DFT results

[DFT (PBEsol)] Ba4AsI5 (space group Immm): unit cell volume = 893.5 Å³, number of atoms in the cell = 20, volume per atom = 44.67 Å³
[DFT (r2SCAN)] LiCuS (space group F-43m): cell volume = 169.3 Å³, number of atoms in the cell = 12
[DFT (PBEsol)] Te₂SeSO₈ (space group No. 8): conventional cell volume = 364.4 Å³, number of formula units Z = 2, volume per atom = 15.18 Å³
[TM] Mg₆RuS₆O₂ (space group No. 139): unit cell volume (30 atoms) = 494.4 Å³
[DFT (r2SCAN)] BaPdSn₃ (space group No. 107): volume of the conventional unit cell = 272.9 Å³, number of formula units Z = 2, volume per atom = 27.29 Å³
[DFT (r2SCAN)] Mg₅Zn₃Se₁₆ (space group No. 148): volume of the conventional unit cell (hexagonal axes, 72 atoms) = 1580 Å³
[r2SCAN+rVV10] Fe₂Rh₅Si (space group No. 55): unit cell volume (16 atoms) = 210.8 Å³
[DFT (r2SCAN)] Y₃CBi (space group No. 63): unit cell volume = 486.8 Å³, number of formula units Z = 4
[DFT (PBE)] GaSb: cell volume V (Z = 4) = 239.9 Å³
[rev-vdW-DF2] 2H-WTe₂: unit cell volume = 152.8 Å³, number of atoms in the cell = 6
[DFT (r2SCAN)] Zn₃SnPb₂As₃Sb₃ (space group No. 8): volume of the conventional unit cell = 698.5 Å³, number of formula units Z = 2, volume per atom = 29.10 Å³
[rSCAN] ZnTe: unit cell volume (8 atoms) = 226.4 Å³
[DFT (r2SCAN)] NbSi₂P₄ (space group No. 194): cell volume V = 279.0 Å³, number of atoms in the cell = 14
[DFT (r2SCAN)] La₆GePb₂ (space group No. 38): cell volume V = 590.2 Å³, number of atoms in the cell = 18, volume per atom = 32.79 Å³
[hybrid DFT (HSE06)] hollandite TiO₂ (space group No. 87): unit cell volume = 305.3 Å³, number of atoms in the cell = 24
[AM05] BaLaNi₂Bi₂ (space group No. 164): cell volume V (6 atoms) = 157.9 Å³, volume per atom = 26.32 Å³
[r2SCAN+rVV10] Laves phase CsBi₂ (space group No. 227): unit cell volume = 917.5 Å³, number of formula units Z = 8
[DFT (r2SCAN)] TiCoNiAl (space group No. 99): unit cell volume = 49.50 Å³, number of formula units Z = 1, volume per atom = 12.38 Å³
[rev-vdW-DF2] Sn3Se2S4 (space group P-1): unit-cell volume (9 atoms) = 217.4 Å³
[DFT (r2SCAN)] CuHg2BSeS3 (space group P1): volume of the unit cell = 160.4 Å³, number of formula units Z = 1
[r2SCAN+D3] Na₂Ga₂GeS₆ (space group No. 43): volume of the unit cell (88 atoms) = 2029 Å³, volume per atom = 23.06 Å³
[PET-OMat-S (machine-learned potential)] TiNb3Co4Cu2 (space group Amm2): conventional cell volume = 280.3 Å³, number of formula units Z = 2
[PET-OMAD-S (machine-learned potential)] MgZn₆Se₅Te₂ (space group No. 160): volume of the conventional unit cell (hexagonal axes, 42 atoms) = 1029 Å³
[DFT (r2SCAN)] Ac4Rh3 (space group I-43d): unit-cell volume (Z = 4) = 809.8 Å³
[r2SCAN+rVV10] SrAg₂BiSb (space group No. 129): cell volume = 267.5 Å³, number of atoms in the cell = 10
[DFT (r2SCAN)] V₃Os (space group No. 225): unit cell volume = 211.8 Å³, number of formula units Z = 4
[hybrid DFT (HSE06)] SnO2 (space group P21) (remark: doubtful: this method may have relaxed the cell to another structure than the given one): cell volume (12 atoms) = 285.1 Å³
[DFT (r2SCAN)] Hg6Se4TeS (space group Cm): conventional cell volume = 716.8 Å³, number of atoms in the cell = 24
[DFT (PBEsol)] NaLi₂BiBr₆ (space group No. 148): cell volume V (hexagonal axes) = 863.8 Å³, number of atoms in the cell = 30, volume per atom = 28.79 Å³
[r2SCAN+rVV10] MgCr2ZrTe5 (space group Cm): unit-cell volume = 933.8 Å³, number of formula units Z = 4, volume per atom = 25.94 Å³
[PET-MAD-S 1.6 (machine-learned potential)] CuGa₂SbS₂ (space group No. 119): cell volume V = 263.3 Å³, number of atoms in the cell = 12, volume per atom = 21.94 Å³
[vdW-DF] α-CsReO4 (space group I41/amd): volume of the conventional unit cell (Z = 4) = 543.0 Å³